DFT results

Q: What does SevenNet-l3i5 (machine-learned potential) give for rhombohedral IrCoSi4 (R-3m, rhombohedral)?
A: The unit cell volume (hexagonal axes, 18 atoms) is 253.4 Å³ and the volume per atom is 14.08 Å³.

Task: estimate the r2SCAN+D4 result for cubic SClF3 (P-43m, cubic).
Answer: unit cell volume (Z = 4) 434.2 Å³

Q: What does DFT (PBEsol) give for Ni9Al2Ge (P4/mmm)?
A: The unit cell volume is 131.0 Å³, the number of formula units Z is 1 and the volume per atom is 10.92 Å³.

Task: estimate the DFT (PBEsol) result for rhombohedral LiNbTeO6 (R3, rhombohedral).
Answer: unit cell volume (hexagonal axes) 307.9 Å³ and number of atoms in the cell 27

Task: estimate the PBE+U result for trigonal Ag6Cr2MnF18 (P-3m1, trigonal).
Answer: unit-cell volume 403.4 Å³ and number of atoms in the cell 27

Q: What does GFN1-xTB (tight binding) give for orthorhombic Ge7C (Amm2, orthorhombic)?
A: The cell volume is 357.9 Å³, the number of formula units Z is 2 and the volume per atom is 22.37 Å³.

Task: estimate the r2SCAN meta-GGA result for tetragonal Ag2VCl5Br (I4mm, tetragonal).
Answer: conventional cell volume (Z = 2) 528.1 Å³

Q: What does SevenNet-l3i5 (machine-learned potential) give for monoclinic Cs3RbCu2P2 (Pm, monoclinic) (remark: doubtful: it relaxed to a cell whose proportions differ from the given one's by over 8%)?
A: The unit cell volume is 260.2 Å³ and the number of formula units Z is 1.

Q: What does r2SCAN meta-GGA give for AgAuSn2 (Pnnm)?
A: The conventional cell volume is 184.4 Å³, the number of atoms in the cell is 8 and the volume per atom is 23.05 Å³.

Task: estimate the r2SCAN meta-GGA result for triclinic CrIr2MoO10 (P1, triclinic).
Answer: cell volume 149.8 Å³, number of formula units Z 1 and volume per atom 10.70 Å³

Q: What does r2SCAN+rVV10 give for GeSiAs2Se2 (Pnna)?
A: The cell volume (24 atoms) is 603.1 Å³ and the volume per atom is 25.13 Å³.

Task: estimate the r2SCAN+U result for tetragonal cobalt antimonate (CoSb2O6) (P42/mnm, tetragonal).
Answer: cell volume 203.6 Å³, number of atoms in the cell 18 and volume per atom 11.31 Å³

Task: estimate the r2SCAN meta-GGA result for tetragonal Zr2TiPd9 (P4/mmm, tetragonal).
Answer: volume of the conventional unit cell 187.0 Å³, number of formula units Z 1 and volume per atom 15.58 Å³

Q: What does r2SCAN meta-GGA give for hexagonal SrZnOTe (P63mc, hexagonal)?
A: The unit cell volume (Z = 2) is 187.7 Å³.

Q: What does PET-OMat-S (machine-learned potential) give for rhombohedral CoFe (R-3m, rhombohedral)?
A: The volume of the unit cell (hexagonal axes) is 67.94 Å³ and the number of formula units Z is 3.

Q: What does DFT-LDA give for cubic ZrCuZn2 (F-43m, cubic)?
A: The unit cell volume is 229.9 Å³, the number of atoms in the cell is 16 and the volume per atom is 14.37 Å³.

Q: What does r2SCAN meta-GGA give for TaNbBiO7F (Amm2)?
A: The unit cell volume is 279.8 Å³ and the number of formula units Z is 2.

Q: What does DFT (PBEsol) give for Hg2Zn5S7 (R3m)?
A: The cell volume (hexagonal axes, 42 atoms) is 875.1 Å³.

Task: estimate the HSE06 hybrid DFT result for Ca3AgGa2 (P4/mmm).
Answer: unit cell volume 151.6 Å³, number of formula units Z 1 and volume per atom 25.26 Å³

Task: estimate the PBE+U result for tetragonal BaEu3I8 (I4/mmm, tetragonal).
Answer: unit cell volume 1066 Å³ and number of atoms in the cell 24

Task: estimate the r2SCAN meta-GGA result for Ba2CoNiGa4 (P-1).
Answer: unit cell volume (16 atoms) 348.8 Å³ and volume per atom 21.80 Å³

Task: estimate the SCAN result for rock-salt rubidium chloride.
Answer: unit cell volume (8 atoms) 283.8 Å³

Q: What does r2SCAN+rVV10 give for monoclinic Fe3CrC2O4F12 (Cm, monoclinic)?
A: The volume of the conventional unit cell (Z = 2) is 554.0 Å³ and the volume per atom is 12.59 Å³.

Task: estimate the DFT (PBEsol) result for tetragonal Hf2NbGe2 (P4/mbm, tetragonal).
Answer: unit-cell volume 176.2 Å³ and number of formula units Z 2

Q: What does r2SCAN meta-GGA give for tetragonal Ta2Pd (I4/mcm, tetragonal)?
A: The volume of the unit cell is 208.1 Å³ and the number of atoms in the cell is 12.

Task: estimate the MACE-MPA-0 (machine-learned potential) result for tetragonal FePt2Ni (P4/mmm, tetragonal).
Answer: volume of the conventional unit cell 55.12 Å³ and number of atoms in the cell 4

Task: estimate the r2SCAN+rVV10 result for Ti3HgB2F2 (P3m1).
Answer: unit cell volume 98.80 Å³ and number of formula units Z 1

Task: estimate the SCAN result for cubic NbCo2Sn.
Answer: conventional cell volume 234.2 Å³ and number of formula units Z 4

Task: estimate the MACE-MPA-0+D3(BJ) (machine-learned potential) result for Pb2HfTiO6 (Pmm2).
Answer: cell volume (10 atoms) 136.3 Å³

Q: What does r2SCAN+U give for NiMnO2(OH)2 (P21)?
A: The unit cell volume is 123.2 Å³, the number of atoms in the cell is 16 and the volume per atom is 7.700 Å³.

Q: What does DFT (PBEsol) give for monoclinic In3GaAl3N7 (Cm, monoclinic)?
A: The unit cell volume is 351.8 Å³ and the number of atoms in the cell is 28.

Q: What does r2SCAN meta-GGA give for tetragonal BaCdW2O8 (I-4m2, tetragonal)?
A: The unit cell volume is 405.1 Å³ and the number of atoms in the cell is 24.